Within r2SCAN+rVV10, X1-La2SiO5 (100) covered by hexagonal Ti (0001) is found to have a shortest interfacial contact distance of 2.00 Å and an interfacial dipole shift of 3.53 eV.
Within r2SCAN, TaAs (I4_1md) (300 K) is found to have a median MFP of heat-carrying phonons of 140 nm, a thermal-conductivity-weighted median phonon group velocity of 2.7 km s⁻¹ and a median τ of heat-carrying phonons of 51 ps.
MoKCs2BrF5 (I4mm) ((001)-plane biaxial strain: +1.5%) was studied in HSE06, where its ε_zz (z normal to the (001) plane) equals -1.641 %.
Within r2SCAN+rVV10, hexagonal Mg (10-10) covered by orthorhombic Pt2Ge3 (100) is found to have a shortest interfacial contact distance of 2.53 Å and a ΔΦ (film relative to the substrate) of 1.09 eV.